{"compound": "Pd7In", "space_group": "I4/mmm, no. 139", "method": "GFN1-xTB (tight binding)", "remark": "without LO-TO splitting", "ω_max(Γ) [1/cm]": 185}